Computed values

We ran r2SCAN+rVV10 shifted to the HSE06 gap on cubic Rb3Bi and found that its α_dir(589 nm) is 17 per μm and its η_max of an ideal 0.5 μm thick solar cell (direct transitions only) is 18.0 %. We ran r2SCAN+rVV10 shifted to the HSE06 gap on C12H16N4Na (C2/c, no. 15) and found that its α_dir(589 nm) is 3.7 per μm. We ran r2SCAN+rVV10 shifted to the HSE06 gap on La3Au3Bi4 (I-43d, no. 220) and found that its α_dir(589 nm) is 80 per μm and its η_max of an ideal 0.5 μm thick solar cell (direct transitions only) is 21.1 %. We ran r2SCAN shifted to the HSE06 gap on double perovskite Ba2GdRuO6 and found that its α_dir(589 nm) is 0.00 per μm and its η_max of an ideal 0.5 μm thick solar cell (direct transitions only) is 4.9 %. When K2PaOsO6 (Fm-3m, no. 225) is calculated with r2SCAN shifted to the HSE06 gap, the α_dir(589 nm) is 0.00 per μm and the η_max of an ideal 0.5 μm thick solar cell (direct transitions only) is 5.7 %. We ran r2SCAN shifted to the HSE06 gap on BaSi2 (P4332) and found that its α_dir(589 nm) is 50 per μm and its η_max of an ideal 0.5 μm thick solar cell (direct transitions only) is 7.6 %. We ran r2SCAN shifted to the HSE06 gap on NbNiIn (F-43m) and found that its α_dir(589 nm) is 100 per μm and its η_max of an ideal 0.5 μm thick solar cell (direct transitions only) is 0.2 %. When Ra2CmOsO6 (Fm-3m, no. 225) is calculated with r2SCAN shifted to the HSE06 gap, the α_dir(589 nm) is 0.00 per μm and the η_max of an ideal 0.5 μm thick solar cell (direct transitions only) is 7.5 %.